AlGeTaO6 in P42nm, [001] axis strained uniaxially by +3% by r2SCAN meta-GGA -> effective mass of electrons 0.74 m0
orthorhombic Cs(NH$_{3}$)NH$_{2}$ in Pnma, #62 by r2SCAN meta-GGA -> effective mass of electrons 0.42 m0